1. Y12Cu5In (space group Immm): r²SCAN mean energy of a set of vacancies 1.56 eV
2. titanium diantimonide (space group I4/mcm): r²SCAN mean energy of a set of vacancies 1.77 eV
3. Mn3Ge2 (space group R-3m): r²SCAN mean energy of a set of vacancies 1.50 eV
4. Ca3Sc3AlSi2 (space group Fmmm): r²SCAN mean energy of a set of vacancies 1.22 eV
5. Zr4Fe7Si (space group Pnnm): r²SCAN mean energy of a set of vacancies 2.80 eV
6. UNiIr2 (space group P4/mmm): r²SCAN mean energy of a set of vacancies 1.53 eV